Simulation summary

Within derived from displacements and Berry phases for the dielectric response (r2SCAN), NbCa₃O₆ in Cmc2₁ is found to have a mean polar phonon frequency of 215 1/cm.

GaFe₂Bi₃O₉ in Cc was studied in derived from displacements and Berry phases for the dielectric response (r2SCAN+U), where its mean polar phonon frequency equals 137 1/cm.